Computed values

Q: What does r2SCAN, harmonic, at constant volume give for chalcopyrite AgAlSe2?
A: The harmonic vibrational heat capacity at 298 K calculated with r2SCAN is 92.4 J/(mol K).

Q: What does DFT (r2SCAN) give for Bi2PdRuZr2 (I-42d)?
A: The CV at 50 K is 51.0 J/(mol K), the CV at 100 K is 105.6 J/(mol K), the CV at 200 K is 136.2 J/(mol K), the CV at 298 K is 143.4 J/(mol K), the CV at 600 K is 148.2 J/(mol K) and the CV at 1000 K is 148.8 J/(mol K).

Q: What does DFT (r2SCAN) give for SrSnSiO5 (C2/c)?
A: The phonon entropy Sph(50 K) is 12.0 J/(mol K), the phonon entropy Sph(100 K) is 38.4 J/(mol K), the phonon entropy Sph(200 K) is 97.6 J/(mol K), the phonon entropy Sph(298 K) is 148.0 J/(mol K), the phonon entropy Sph(600 K) is 261.6 J/(mol K) and the phonon entropy Sph(1000 K) is 357.6 J/(mol K).

Task: estimate the DFT (r2SCAN) result for C3GaNb4 (P63/mmc).
Answer: CV at 50 K 22.4 J/(mol K), CV at 100 K 70.4 J/(mol K), CV at 200 K 124.8 J/(mol K), CV at 298 K 154.4 J/(mol K), CV at 600 K 185.6 J/(mol K) and CV at 1000 K 194.4 J/(mol K)

Task: estimate the PET-OMAD-S (machine-learned potential) result for Al2GeLi2Si (P-4m2).
Answer: isotropically averaged linear thermal expansion coefficient (TEC) at room temperature 13.42 ppm/°C, Grüneisen constant γ at room temperature 1.187, CP(T = 300 K) 131.16 J/(mol K) and entropy at 298.15 K 137.52 J/(mol K)

Task: estimate the DFT (r2SCAN) result for La2Pt3AuSi4 (P-4m2).
Answer: energy above hull (E_hull) 12 meV atom⁻¹, cohesive energy per atom 5.78 eV atom⁻¹, density of states at the Fermi energy 0.42 per eV per atom, bare Sommerfeld coefficient 9.8 mJ/(mol K²), mass per unit volume 10.47 g/cm3 and energy of formation including the spin-orbit interaction -1.081 eV atom⁻¹

Q: What does DFT (r2SCAN) give for Bi2O9Si3 (P63/m)?
A: The 300 K volume is 13.90 Å^3/atom, the crystal density (300 K) is 5.51 g/cm3, the static bulk modulus is 57 GPa, the bulk modulus (0 K) is 55 GPa, the bulk modulus (300 K) is 53 GPa and the constant-pressure heat capacity at room temperature is 238 J/(mol K).

Q: What does DFT (r2SCAN) give for ordered SrSe0.5Te0.5 (R-3m)?
A: The lowest Γ-point phonon frequency excluding acoustic modes (imaginary reported as negative) is 96.00 cm-1, the isotropically averaged linear thermal expansion coefficient (TEC) at room temperature is 14.51 ppm/°C, the linear thermal expansivity normal to the c-axis at room temperature is 15.00 ppm/°C, the linear thermal expansion coefficient parallel to the c axis at room temperature is 13.53 ppm/°C, the Grüneisen constant γ at room temperature is 1.450 and the CP(T = 300 K) is 49.68 J/(mol K).

Task: estimate the DFT (r2SCAN) result for GeIr2Ti (I4/mmm).
Answer: energy above hull (E_hull) 50 meV atom⁻¹, cohesive energy per atom 6.39 eV atom⁻¹, density of states at the Fermi energy 0.15 per eV per atom, bare Sommerfeld coefficient 1.40 mJ/(mol K²), mass per unit volume 14.57 g/cm3 and energy of formation including the spin-orbit interaction -0.666 eV atom⁻¹

Task: estimate the DFT (r2SCAN) result for CuGdO3 (Pnma).
Answer: CV at 50 K 15.5 J/(mol K), CV at 100 K 41.0 J/(mol K), CV at 200 K 79.0 J/(mol K), CV at 298 K 98.5 J/(mol K), CV at 600 K 117.0 J/(mol K) and CV at 1000 K 122.0 J/(mol K)

Q: What does r2SCAN, harmonic, at constant volume give for O2Sr (P1)?
A: The harmonic vibrational heat capacity at 298 K calculated with r2SCAN is 62.1 J/(mol K).
Experimentally, O2Sr (I4/mmm) has a heat capacity of 16.5 cal/(mol K) (298.15 K).

Task: estimate the DFT (r2SCAN) result for monoclinic AgO.
Answer: phonon entropy Sph(50 K) 8.2 J/(mol K), phonon entropy Sph(100 K) 20.6 J/(mol K), phonon entropy Sph(200 K) 40.4 J/(mol K), phonon entropy Sph(298 K) 56.0 J/(mol K), phonon entropy Sph(600 K) 87.4 J/(mol K) and phonon entropy Sph(1000 K) 112.2 J/(mol K)
Experiment gives it a standard entropy of 117 J/(mol K) for Ag2O2 (single crystal, 298 K).

Task: estimate the DFT (r2SCAN) result for CrTiW6 (P4/mmm).
Answer: energy above hull (E_hull) 74 meV atom⁻¹, cohesive energy per atom 6.98 eV atom⁻¹, density of states at the Fermi energy 0.38 per eV per atom, bare Sommerfeld coefficient 7.12 mJ/(mol K²), mass per unit volume 16.3 g/cm3 and energy of formation including the spin-orbit interaction 0.023 eV atom⁻¹

Task: estimate the PBEsol+DMFT result for Ga3La4Ni (Pmm2).
Answer: electronic specific heat coefficient 22.680 mJ/(mol K²)

Task: estimate the DFT (r2SCAN) result for MgNa2Sn (P63/mmc).
Answer: phonon entropy Sph(50 K) 18.8 J/(mol K), phonon entropy Sph(100 K) 57.2 J/(mol K), phonon entropy Sph(200 K) 114.8 J/(mol K), phonon entropy Sph(298 K) 152.0 J/(mol K), phonon entropy Sph(600 K) 220.0 J/(mol K) and phonon entropy Sph(1000 K) 270.8 J/(mol K)

Task: estimate the DFT (r2SCAN) result for Ba3Cu2P4Zn2 (P-3m1).
Answer: energy above hull (E_hull) 20 meV atom⁻¹, cohesive energy per atom 3.61 eV atom⁻¹, density of states at the Fermi energy 0.06 per eV per atom, bare Sommerfeld coefficient 1.6 mJ/(mol K²) and mass per unit volume 5.26 g/cm3

Q: What does r2SCAN+rVV10 give for IrLa4Se2Te (P2/m)?
A: The energy above hull (E_hull) is 53 meV atom⁻¹, the cohesive energy per atom is 5.80 eV atom⁻¹, the density of states at the Fermi energy is 0.63 per eV per atom, the bare Sommerfeld coefficient is 11.84 mJ/(mol K²), the mass per unit volume is 7.23 g/cm3 and the energy of formation including the spin-orbit interaction is -1.737 eV atom⁻¹.

Task: estimate the DFT (r2SCAN) result for SrPd2InGa2 (P-3m1).
Answer: energy above hull (E_hull) 60 meV atom⁻¹, cohesive energy per atom 3.65 eV atom⁻¹, density of states at the Fermi energy 0.28 per eV per atom, bare Sommerfeld coefficient 4.02 mJ/(mol K²) and mass per unit volume 7.33 g/cm3

Q: What does DFT (r2SCAN) give for Bi4CaPd15 (P4/mmm)?
A: The energy above hull (E_hull) is 18 meV atom⁻¹, the cohesive energy per atom is 3.93 eV atom⁻¹, the density of states at the Fermi energy is 0.43 per eV per atom, the bare Sommerfeld coefficient is 20.4 mJ/(mol K²), the mass per unit volume is 11.94 g/cm3 and the energy of formation including the spin-orbit interaction is -0.247 eV atom⁻¹.

Task: estimate the DFT (r2SCAN) result for HfMnRuAl (F-43m).
Answer: energy above hull (E_hull) 69 meV atom⁻¹, cohesive energy per atom 5.40 eV atom⁻¹, density of states at the Fermi energy 0.53 per eV per atom, bare Sommerfeld coefficient 4.96 mJ/(mol K²), mass per unit volume 9.58 g/cm3 and energy of formation including the spin-orbit interaction -0.529 eV atom⁻¹

Task: estimate the DFT (r2SCAN) result for HgCd3O4 (Pmn21).
Answer: energy above hull (E_hull) 113 meV atom⁻¹, cohesive energy per atom 2.82 eV atom⁻¹, density of states at the Fermi energy 0.008 per eV per atom, bare Sommerfeld coefficient 0.152 mJ/(mol K²), mass per unit volume 7.53 g/cm3 and energy of formation including the spin-orbit interaction -0.940 eV atom⁻¹

Q: What does PBEsol+DMFT give for a (110)-oriented FeSi2 surface (Fm-3m) (5.7 Å film)?
A: The electronic specific heat coefficient is 6.063 mJ/(mol K²).

Q: What does DFT (r2SCAN) give for Ag12TeO7 (R-3)?
A: The energy above hull (E_hull) is 61 meV atom⁻¹, the cohesive energy per atom is 3.11 eV atom⁻¹, the density of states at the Fermi energy is 0.22 per eV per atom, the bare Sommerfeld coefficient is 10.6 mJ/(mol K²), the mass per unit volume is 8.66 g/cm3 and the energy of formation including the spin-orbit interaction is -0.280 eV atom⁻¹.

Task: estimate the DFT (PBEsol) result for BiCo (P63/mmc).
Answer: lowest Γ-point phonon frequency excluding acoustic modes (imaginary reported as negative) 108.4 cm-1, isotropically averaged linear thermal expansion coefficient (TEC) at room temperature 12.59 ppm/°C, linear thermal expansivity normal to the c-axis at room temperature 14.98 ppm/°C, linear thermal expansion coefficient parallel to the c axis at room temperature 7.814 ppm/°C, Grüneisen constant γ at room temperature 2.067 and CP(T = 300 K) 50.36 J/(mol K)

Q: What does DFT (r2SCAN) give for C4NTi4W (R-3m)?
A: The energy above hull (E_hull) is 51 meV atom⁻¹, the cohesive energy per atom is 7.19 eV atom⁻¹, the density of states at the Fermi energy is 0.33 per eV per atom, the bare Sommerfeld coefficient is 7.7 mJ/(mol K²), the mass per unit volume is 7.24 g/cm3 and the energy of formation including the spin-orbit interaction is -0.992 eV atom⁻¹.

Q: What does r2SCAN+rVV10 give for amorphous In15Sb5Se80 (remark: a learned potential made the glass)?
A: The phonon entropy at room temperature is 5.27 k_B per atom and the ZPE is 23.4 meV atom⁻¹.

Q: What does PBEsol, quasi-harmonic to first order, at constant pressure, with the electrons' part, if any give for CoIn8Tm2 (P4/mmm)?
A: The PBEsol specific heat at constant pressure at room temperature is 277 J/(mol K).

Q: What does PBEsol+DMFT give for MoS6SnZr (P3m1)?
A: The electronic specific heat coefficient is 9.432 mJ/(mol K²).

Q: What does DFT (r2SCAN) give for Ac2Fe2Ge2C (C2/m)?
A: The energy above hull (E_hull) is 34 meV atom⁻¹, the cohesive energy per atom is 4.98 eV atom⁻¹, the density of states at the Fermi energy is 0.12 per eV per atom, the bare Sommerfeld coefficient is 1.96 mJ/(mol K²), the mass per unit volume is 8.23 g/cm3 and the energy of formation including the spin-orbit interaction is -0.445 eV atom⁻¹.

Task: estimate the PBEsol+DMFT result for Co3IrRu (Imm2).
Answer: electronic specific heat coefficient 31.560 mJ/(mol K²)

Q: What does PBEsol+DMFT give for SrRh2As2 (I4/mmm)?
A: The electronic specific heat coefficient is 8.370 mJ/(mol K²).

Q: What does DFT (r2SCAN) give for AlV6W (Amm2)?
A: The energy above hull (E_hull) is 48 meV atom⁻¹, the cohesive energy per atom is 5.06 eV atom⁻¹, the density of states at the Fermi energy is 1.21 per eV per atom, the bare Sommerfeld coefficient is 22.72 mJ/(mol K²), the mass per unit volume is 7.79 g/cm3 and the energy of formation including the spin-orbit interaction is -0.112 eV atom⁻¹.